First-principles data

BaCaGe (Pnma) / r²SCAN / energy separation between the two highest valence bands 0.05 eV
Ga3O3(PO4) (R3m), Ga(i) defect / HSE06 / (3+/+) charge transition level above the VBM 3.87 eV / (3+/+) charge transition level below the CBM 1.57 eV
ScRhAu4 (C2/m) / r²SCAN / reflectivity for light of wavelength 450 nm 50 % / reflectivity for light of wavelength 550 nm 53 % / reflectivity for light of wavelength 633 nm 54 % / reflectivity for light of wavelength 650 nm 53 %
Zr2S (Pnnm), (110) surface, ending in Zr2S over Zr and, on the other side, ending in S over Zr / r²SCAN / average surface formation energy 1.55 J m-2 / mean tensile surface stress τ (in-plane average) 1.0 N/m
SrMgRuGa2 (P4/mmm) / r²SCAN / V/N 23 Å^3/atom
NaMnHfS4 (Cm) / r²SCAN / average net Bader charge per Na atom 0.88 e / average net Bader charge per Mn atom 1.34 e / average net Bader charge per Hf atom 2.26 e / average net Bader charge per S atom -1.12 e
Sr2PtCu (P2_1/m) / r²SCAN / σ_abs/V for a small spherical nanoparticle in water at λ = 400–700 nm 23 μm²/μm³ / σ_abs/V for a small spherical nanoparticle in water at λ = 700–1350 nm 9.3 μm²/μm³
Tl3ThBr7 (Cm) / r2SCAN+rVV10 / energy above the hull (EAH) 48 meV/atom / cohesive energy E_c 3.55 eV per atom / D_calc 5.93 g cm⁻³ / formation energy with SOC -1.343 eV per atom
ordered Rb0.5Na3.5CoO3 (C2/m) / HSE06 / calculated minimum direct band gap 2.66 eV
SmOF (P4/nmm) / PBEsol+SOC / calculated VBM–CBM gap 0.0 eV
FeTe5 (C2/m) / GGA-PBEsol / near-Fermi-level density of states (DOS, window half-width ≈ 0.4 eV) 0.767 states/eV per atom / electron spin polarization in an energy window around E_F -13.47 % / highest Γ-point phonon frequency of the simulation cell 235.4 cm-1 / largest single-site spin moment (m_max) 2.258 Bohr magnetons
IrSb (P63/mmc) / r²SCAN / V/N 20 Å^3/atom
scandium sesquitelluride (R-3m) / r2SCAN+rVV10 / elastic shear modulus 19.7 GPa / Young's modulus 48.5 GPa / Poisson's ratio ν 0.23 / D_calc 5.24 g cm⁻³ / bulk modulus (K) 28.6 GPa / universal anisotropy factor A_U 1.1 [expt.: Sc2Te3 (hexagonal): density 5.29 g/cm³ (298 K)]
ordered CuIn0.5Al0.5Te2 (I-4), Fe(Cu) defect, site 2c at 0 0.5 0.25, in the growth that favours it most / r2SCAN+rVV10 with HSE06 band edges / energy of formation for net charge +1 with the electron chemical potential at the VBM 0.12 eV / energy of formation for net charge 0 with the electron chemical potential at the VBM 0.73 eV / energy of formation for net charge -1 with the electron chemical potential at the VBM 2.71 eV
KBr(100)/BaHI(001) interface, fit 2 / r2SCAN+rVV10 / ideal work of separation 0.145 J m-2 / smallest cross-interface atomic separation 3.79 angstrom / interface dipole barrier -0.250 eV
LuRh4B4 (I4_1/acd) / r²SCAN / electric field gradient V_zz at Lu -12.1 ×10²¹ V/m² / EFG asymmetry parameter η at the Lu site 0.28 / unsigned quadrupole coupling constant (QCC) of Lu 1018 MHz / highest Lu NQR frequency 216 MHz / electric field gradient V_zz at Rh -1.34 ×10²¹ V/m² / EFG asymmetry parameter η at the Rh site 0.73